DFT results

With r2SCAN+rVV10, we obtain for the strontium zinc arsenide Sr2ZnAs2 (space group Ibam) a theoretical density of 4.88 g/cc and an E_coh of 3.50 eV atom⁻¹.
With r2SCAN, we obtain for InAlO3 (space group Pnma) a theoretical density of 6.44 g/cc, an energy relative to competing phases of 46 meV atom⁻¹ and an E_coh of 5.44 eV atom⁻¹.
Experiment gives Mg(OH)2 (brucite, P-3m1) a density of 2.38 g/cm³. Calculations on magnesium dihydroxide (Mg(OH)2) (space group P31m) with r2SCAN+D3 yield a theoretical density of 2.56 g/cc and an energy relative to competing phases of 69 meV atom⁻¹.
Calculations on the magnesium manganese hydride Mg2MnH7 (space group Fmm2) with r2SCAN yield a theoretical density of 2.53 g/cc, an energy relative to competing phases of 11 meV atom⁻¹ and an E_coh of 2.51 eV atom⁻¹.
Calculations on Al2 Cu1 P3 Se1 Si1 (space group Pmn2_1) with r2SCAN yield a theoretical density of 3.33 g/cc and an E_coh of 4.08 eV atom⁻¹.
Calculations on intermetallic LaSmThAl6 (space group P-6m2) with r2SCAN yield a theoretical density of 5.26 g/cc, an energy relative to competing phases of 36 meV atom⁻¹ and a DOS at EF of 0.43 per eV per atom.
Measurements on KHSO4 (Pbca) find a density of 2320 kg/m³ (298 K). Calculations on KHSO4 (space group P21) with r2SCAN+rVV10 yield a theoretical density of 2.42 g/cc and an E_coh of 4.23 eV atom⁻¹.
With r2SCAN+rVV10, we obtain for the copper beryllium sulfide CuBe3S4 (space group I-42m) a theoretical density of 3.02 g/cc, an energy relative to competing phases of 80 meV atom⁻¹, an E_coh of 4.43 eV atom⁻¹ and a DOS at EF of 0.37 per eV per atom.
With r2SCAN, we obtain for the lithium yttrium antimonide LiYSb2 (space group P4/nmm) (spin-restricted) a theoretical density of 5.75 g/cc, an E_coh of 3.63 eV atom⁻¹ and a DOS at EF of 0.24 per eV per atom.
In the lab, CaVO3 (perovskite type, Pnma) shows a density of 4.291 g/cm³ (X-ray cell volume). With r2SCAN+U, we obtain for the calcium vanadium oxide CaVO3 (space group P4mm) a theoretical density of 4.05 g/cc and an energy relative to competing phases of 66 meV atom⁻¹.
With LAK, we obtain for BaZn2AlP3 (space group P42/mmc) a theoretical density of 4.07 g/cc and an energy relative to competing phases of 118 meV atom⁻¹.
With PBEsol, we obtain for Sc2TiPt3 (space group P-3m1) a theoretical density of 11.94 g/cc and a DOS at EF of 0.88 per eV per atom.
With r2SCAN+rVV10, we obtain for the sodium chromium selenide NaCrSe2 (space group R-3m) a theoretical density of 4.74 g/cc, an energy relative to competing phases of -100 meV atom⁻¹ and an E_coh of 3.67 eV atom⁻¹.
Calculations on As1 In3 P2 (space group I-4m2) with PBEsol yield a theoretical density of 5.061 g/cc, an average nearest-neighbour interatomic distance of 2.566 Å, a unit-cell edge length a of 4.208 Å, a cell parameter along the c axis of 17.84 Å and an In-site bond length averaged over the 4 nearest neighbours of 2.576 Å.
With r2SCAN, we obtain for intermetallic BaCa2Au4Bi (space group Pmmm) a theoretical density of 9.49 g/cc, an E_coh of 3.56 eV atom⁻¹ and a DOS at EF of 0.447 per eV per atom.
Calculations on the magnesium beryllium selenide Mg3BeSe4 (space group P-43m) with r2SCAN+rVV10 yield a theoretical density of 3.50 g/cc, an energy relative to competing phases of 65 meV atom⁻¹ and an E_coh of 3.79 eV atom⁻¹.